First-principles data

r2SCAN+U+rVV10 shifted to the HSE06 gap predicts that Fe₂MnCsBr₈ in Cm has a computed absorption threshold measured from the band-gap energy of 0.22 eV, a photon energy hν at the 10 per micron onset of direct absorption of 2.83 eV, an α at 589 nm (direct transitions only) of 0.00 per μm and a η_max of an ideal 0.5 μm thick solar cell (direct transitions only) of 20.7 %.